First-principles data

- (010) orthorhombic Co$_4$PdNi surface (Amm2, no. 38), 7.6-Å-thick slab: PET-OMat-S (machine-learned potential) specific surface energy 2.16 J/m²